Simulation summary

Task: estimate the HSE06 result for monoclinic gallium antimonate (space group P21/c).
Answer: average volume per atom 11 Å³ per atom

Task: estimate the PET-MAD, by classical dynamics at 300 K result for monoclinic Rh2NaAsO6 (space group C2/m) (temperature: 800).
Answer: linear CTE at 300 K (MD, universal potential) 18.1 10⁻⁶/K

Task: estimate the r²SCAN+rVV10, with polar phonons by Feynman's polaron result for monoclinic bismuth triiodide (space group C2/m).
Answer: large-polaron mass m_pol (electrons) 0.360 m₀

Task: estimate the r2SCAN result for NaAuBi (space group F-43m).
Answer: density ρ 9.21 g/cm³, E_hull (compound itself excluded from the hull) 24 meV per atom, cohesive energy Ec 2.57 eV/atom and electronic DOS g(EF) 0.45 per eV per atom

Task: estimate the r²SCAN with spin-orbit coupling result for orthorhombic In2Hg3Te5Br2 (space group Imm2).
Answer: r2SCAN spin splitting at the valence band maximum 41 meV, valence-band-edge Rashba constant calculated with r²SCAN 1.29 eV Å, fraction of the valence-band-edge spin texture along a single axis (r2SCAN) 96 %, overall uniaxial spin fraction at the valence band maximum in r²SCAN 94 % and r²SCAN spin-splitting energy ΔE at the CBM 32 meV

Q: What does PBE give for cubic Al2MgSe4 (space group Fd-3m)?
A: The directionally averaged hole effective mass (harmonic mean) is 0.642 m₀.

Q: What does r2SCAN give for cubic Lu4N3 (space group Pm-3m)?
A: The average volume per atom is 15 Å³ per atom.

Q: What does r²SCAN+rVV10 give for orthorhombic Li5NBr2 (space group Immm)?
A: The ΔHf is -1.1 eV/atom.

Q: What does PBEsol give for zinc-blende cadmium sulfide ([001] axis strained uniaxially by -1.5%) (remark: doubtful)?
A: The static dielectric constant κ is 10.
As measured, unstrained CdS (P63mc) has a static permittivity of 9.53 (compressional-mode transducer orientation).

Q: What does PBEsol give for wurtzite zinc telluride (at 1.5 gigapascals)?
A: The lowest q = 0 optical phonon frequency ν_opt (minus sign if imaginary) is 36.88 cm⁻¹, the mean phonon thermal conductivity κph at a temperature of 300 K is 16.97 W m⁻¹ K⁻¹, the κL perpendicular to c at 300 K is 16.89 W m⁻¹ K⁻¹ and the mean phonon thermal conductivity κph at 300 K, excluding phonon-isotope scattering is 17.73 W m⁻¹ K⁻¹.
Experimentally, ZnTe (cubic, F-43m) at ambient pressure has a thermal conductivity of 0.18 W/(cm K) (300 K).

Task: estimate the r2SCAN result for hcp lithium (space group P63/mmc) ([0001] axis strained uniaxially by +1.5%).
Answer: basal-plane resistivity scaling figure of merit (ρ0λ) 9.528 10⁻¹⁶ Ω m² and (ρλ)_c 10.51 10⁻¹⁶ Ω m²

Q: What does r2SCAN give for orthorhombic PtMgGe (space group Pnma)?
A: The flat-surface absorptance averaged over the solar spectrum is 30 %, the negative of the ratio of the real to the imaginary part of the permittivity at 633 nm is 1.07, the reflectivity R(λ = 633 nm) is 72 %, the visible light transmission (VLT) at 10 nm film thickness is 38 % and the reflectance difference between polarizations at 633 nm is 16 points.

Task: estimate the r²SCAN+U result for Rb2MnPdF6 (space group P4/mmm).
Answer: density ρ 4.77 g/cm³ and E_hull (compound itself excluded from the hull) 42 meV per atom

Task: estimate the PBE result for GdRhBe (space group Pnma).
Answer: density ρ 8.64 g/cm³, E_hull (compound itself excluded from the hull) 40 meV per atom, cohesive energy Ec 4.93 eV/atom and electronic DOS g(EF) 0.56 per eV per atom

Task: estimate the PBEsol result for TaTi2C2N (space group P-3m1).
Answer: lowest q = 0 optical phonon frequency ν_opt (minus sign if imaginary) 153.8 cm⁻¹, phonon contribution to the basal-plane electrical resistivity at 300 K 14.90 uOhm cm, ρc (phonon-limited, 300 K) 16.29 uOhm cm, electron-phonon mass enhancement parameter λ 0.539 and conduction-electron mean free path at 300 K 5.802 nm

Task: estimate the PET-MAD-S 1.6+D3(BJ) (machine-learned potential) result for a sheet of TiSn2S6 (space group C2/m) (1 layer).
Answer: energy of cleavage 0.3 J/m^2

Q: What does PBEsol give for wurtzite aluminum nitride ((0001) in-plane biaxial strain of +1%)?
A: The calculated lowest direct bandgap is 3.858 eV.
As measured, unstrained AlN (adamantine, P63mc) has a band gap of 6.2 eV (300 K).

Task: estimate the r2SCAN result for PbEuTi2O6 (space group Cmmm).
Answer: density ρ 7.61 g/cm³, E_hull (compound itself excluded from the hull) 18 meV per atom, cohesive energy Ec 6.13 eV/atom and electronic DOS g(EF) 0.31 per eV per atom

Q: What does PBEsol give for double perovskite cesium sodium yttrium chloride?
A: The compression modulus is 21 GPa.

Task: estimate the PBEsol result for TiP-type zirconium monoarsenide ((0001) in-plane biaxial strain of +1.2%).
Answer: lattice parameter a 3.826 Å, unit-cell edge length c 12.69 Å, density ρ 6.859 g/cm³, nearest-neighbor distance averaged over all atoms 2.688 Å, shortest Zr nearest-neighbour distance 2.655 Å and distance from Zr to its farthest first-shell neighbor 2.787 Å
In experiments on unstrained ZrAs (hexagonal, P63/mmc), a = 3.8, c = 12.87 Å.

Task: estimate the r²SCAN+rVV10 result for EuAsO4 (space group I41/amd).
Answer: ΔHf -2.4 eV/atom

Task: estimate the PBE result for H3CO–Si–Si(CH2)–CH3 dimers at +1% strain.
Answer: strain plus steric repulsion energy 1.46 eV per dimer and ionisation potential 3.59 eV

Task: estimate the PBE result for tetragonal Ta2TiO6 (space group P42/mnm).
Answer: average volume per atom 12 Å³ per atom

Q: What does r2SCAN give for orthorhombic ZnCo2Y2Si3 (space group Amm2)?
A: The E_hull (compound itself excluded from the hull) is 27 meV per atom.

Task: estimate the LDA result for tetragonal Pt3V2 (space group I4/mmm).
Answer: average volume per atom 14 Å³ per atom

Task: estimate the HSE06 result for orthorhombic Zn2HgS3 (space group Cmc21).
Answer: net magnetic moment μ 0.0 μB/atom

Task: estimate the PBEsol result for tetragonal Co2KSb2 (space group I4/mmm).
Answer: density ρ 5.95 g/cm³ and electronic DOS g(EF) 0.50 per eV per atom

Task: estimate the r²SCAN+rVV10 result for CaC6 (space group R-3m).
Answer: calculated energy gap 0.0 eV
In the lab, it shows a band gap of 0 eV (a metal, no gap).

Task: estimate the r2SCAN result for tetragonal SnGa2Ru (space group P42/mnm).
Answer: density ρ 7.93 g/cm³, E_hull (compound itself excluded from the hull) 174 meV per atom, cohesive energy Ec 3.96 eV/atom and electronic DOS g(EF) 0.21 per eV per atom

Q: What does PBEsol give for tetragonal Mn2RbAsPo (space group I4mm)?
A: The density ρ is 6.12 g/cm³.

Q: What does r2SCAN give for delafossite AgLuO2?
A: The hole effective mass in the heaviest direction is 1.18 m₀, the vertical energy spacing from the valence band edge to the next band below is 0.69 eV, the smallest splitting between the lowest and next conduction bands near the conduction band minimum is 3.86 eV, the minimum VB1–VB2 splitting over states near the VBM is 0.59 eV, the energy separation between the CBM and the opposite-spin conduction band edge is 0.00 eV and the depth of the highest opposite-spin valence state below the valence band maximum is 0.00 eV.

Q: What does r²SCAN+rVV10 give for hexagonal NbInS2 (space group P-6m2) (remark: the crystal is unstable)?
A: The decomposition energy for release of solid S is 1.35 eV per S atom.